First-principles data

formula	symmetry	method	result
Mo2 O5	C2/m, No. 12	r2SCAN+U	unit cell volume 192.9 Å³; number of formula units Z 2
zinc-blende InAs	F-43m	revPBE	unit cell volume 240.7 Å³; number of atoms in the cell 8